Computed values

r2SCAN+U run on SrBiCoRuO6 in Pc, No. 7 finished: Neel temperature = 79 K, mean field temperature = 128 K, Curie Weiss temperature = -82 K, magnon bandwidth = 35 meV, fastest magnon speed = 8.6 km/s, slowest magnon speed = 4.7 km/s